First-principles data

B4 Nd1 (P4/mbm) by PBE (remark: 4f moments left out) -> total magnetic moment 0.00 μB/formula unit
As2 Ge2 Hf3 Ta2 (Pnma) by r²SCAN -> net moment 0.00 μB/formula unit
Cd7 Cu16 S32 Sn8 Zn1 (I$\bar{4}$2m) by r²SCANh -> net magnetic moment 0.00 μB per formula unit
Mg2 Rh4 Sn1 Tl1 (P4/mmm) by r²SCAN -> net moment 0.00 μB/formula unit